DFT (r2SCAN) predicts that Al3ZnLa4 (No. 123) has a permittivity at 633 nm (ε1) of -2.5 and a permittivity at 633 nm (ε2) of 23.
DFT (r2SCAN) predicts that YAu2Si (Cmcm) has a permittivity at 633 nm (ε1) of 10 and a permittivity at 633 nm (ε2) of 19.
DFT (r2SCAN) predicts that Zn3Rh3Sb (No. 166) has a permittivity at 633 nm (ε1) of -8.8 and a permittivity at 633 nm (ε2) of 20.
DFT (r2SCAN) gives InPd12Y4 (No. 229) a permittivity at 633 nm (ε1) of 2.0 and a permittivity at 633 nm (ε2) of 28.
DFT (r2SCAN) predicts that NiYbB4 (No. 55) has a permittivity at 633 nm (ε1) of 0.33 and a permittivity at 633 nm (ε2) of 14.
DFT (r2SCAN) gives BiGaIn4 (No. 71) a permittivity at 633 nm (ε1) of -33 and a permittivity at 633 nm (ε2) of 28.
DFT (r2SCAN) gives Nb2GaSb3 (P-4m2) a permittivity at 633 nm (ε1) of 18 and a permittivity at 633 nm (ε2) of 18.
DFT (r2SCAN) predicts that TaMoAu (P21/m) has a permittivity at 633 nm (ε1) of 12 and a permittivity at 633 nm (ε2) of 25.
DFT (r2SCAN) predicts that CaMgAu2Zn2 (P-3m1) has a permittivity at 633 nm (ε1) of -12 and a permittivity at 633 nm (ε2) of 12.
DFT (r2SCAN) gives Fe2TaTi (No. 225) a permittivity at 633 nm (ε1) of 5.2 and a permittivity at 633 nm (ε2) of 27.
DFT (r2SCAN) predicts that ZnCuPd2 (No. 225) has a permittivity at 633 nm (ε1) of -9.1 and a permittivity at 633 nm (ε2) of 19.
DFT (r2SCAN) predicts that Al3Au2PdZr3 (No. 189) has a permittivity at 633 nm (ε1) of 3.3 and a permittivity at 633 nm (ε2) of 21.
DFT (r2SCAN) gives Ir2SmB2 (No. 70) a permittivity at 633 nm (ε1) of 7.8 and a permittivity at 633 nm (ε2) of 11.
DFT (r2SCAN) predicts that RhZn3Ga (P213) has a permittivity at 633 nm (ε1) of 0.63 and a permittivity at 633 nm (ε2) of 24.
DFT (r2SCAN) predicts that Sn4RhNi (No. 123) has a permittivity at 633 nm (ε1) of 2.7 and a permittivity at 633 nm (ε2) of 24.
DFT (r2SCAN) gives Pa9O2N14 (P-3) a permittivity at 633 nm (ε1) of 11 and a permittivity at 633 nm (ε2) of 0.32.
DFT (r2SCAN) gives Rh4ZrHf3 (No. 166) a permittivity at 633 nm (ε1) of -7.0 and a permittivity at 633 nm (ε2) of 15.
DFT (r2SCAN) gives TlAu3Rb2 (No. 51) a permittivity at 633 nm (ε1) of -2.9 and a permittivity at 633 nm (ε2) of 21.
DFT (r2SCAN) predicts that In8SrLi4 (No. 139) has a permittivity at 633 nm (ε1) of -15 and a permittivity at 633 nm (ε2) of 22.
DFT (r2SCAN) gives MgZrIn6 (P4/mmm) a permittivity at 633 nm (ε1) of -18 and a permittivity at 633 nm (ε2) of 29.
DFT (r2SCAN) predicts that MgPd3 (I4/mmm) has a permittivity at 633 nm (ε1) of -1.1 and a permittivity at 633 nm (ε2) of 23.
DFT (r2SCAN) predicts that PtRhRuZr (No. 47) has a permittivity at 633 nm (ε1) of -2.2 and a permittivity at 633 nm (ε2) of 20.
DFT (r2SCAN) gives Ir4Rh3 (No. 139) a permittivity at 633 nm (ε1) of -30 and a permittivity at 633 nm (ε2) of 39.
DFT (r2SCAN) predicts that La2AuGa7 (P4mm) has a permittivity at 633 nm (ε1) of -4.5 and a permittivity at 633 nm (ε2) of 27.